DFT results

When lithium copper iron oxide (Li$_{4}$CuFe$_{3}$O$_{8}$) (No. 166) is calculated with r2SCAN+U, the unit-cell volume (hexagonal axes) is 432.5 Å³, the number of atoms in the cell is 48 and the volume per atom is 9.010 Å³.